Calculated properties

| Compound | Space group | System | Theory | Softest optical mode frequency at q = 0 (negative if unstable) [1/cm] |
|---|---|---|---|---|
| CdZn₃Se₄ | P4̄m2 | under biaxial strain of +1.5% in the (110) plane, other dimensions fixed | CHGNet 0.3.0 (machine-learned potential) | 25.10 |